DFT results

At the r2SCAN meta-GGA level, CaRh2In2 (P4/mbm) shows a shear modulus of 45.0 GPa, a Young's modulus of 120 GPa, a Poisson ratio of 0.33, a density of 8.31 g/cm³, a hydrostatic bulk modulus of 115 GPa and a universal anisotropy index of 0.21.
At the HSE06 hybrid DFT level, ordered Cs0.5K0.5TlF2 (P2/m) shows a calculated least direct gap of 4.05 eV, a calculated band gap with spin-orbit coupling of 3.84 eV and a calculated least direct gap with spin-orbit coupling of 3.84 eV.
According to r2SCAN meta-GGA, In3 Pt7 (C2/m) has a colour CIELAB (L*) of 82, a colour CIELAB (a*) of 0.00, a colour CIELAB (b*) of 3 and a colour CIELAB (C*) of 3.
At the r2SCAN meta-GGA level, Ni3 Pt2 Ti4 (C2/m) shows a mean Bader charge (Ti) of 1.34 e, a mean Bader charge (Ni) of -0.66 e and a mean Bader charge (Pt) of -1.70 e.
At the BEEF-vdW level, Ir7 Rh1 (Fm-3m) shows a density of states within about 0.2 eV of the Fermi level of 1.062 states/eV per atom, a shear modulus (Hill average) of 204.9 GPa, a Young's modulus (Hill average) of 505.8 GPa, an elastic constant C11 of 535.6 GPa, an elastic constant C12 of 207.7 GPa and an elastic constant C44 of 237.9 GPa.
According to r²SCAN+rVV10, Al1 In1 Te4 Zn1 (I-4) has a gap slope with pressure of -67.1 meV/GPa, a calculated gap slope with log volume of 2.33 eV and a hydrostatic bulk modulus of 34.8 GPa.
At the MEAM (force field) level, Ni4 Pt7 (P-1) (+1% biaxial strain in the (010) plane) shows a volume of 13.8 Å³ per atom.
According to r2SCAN meta-GGA, a neutral O vacancy (V(O)) (site 3 of 3) in double perovskite La2NiPtO6 (40-atom cell, from the pure elements) has a formation energy of 3.09 eV.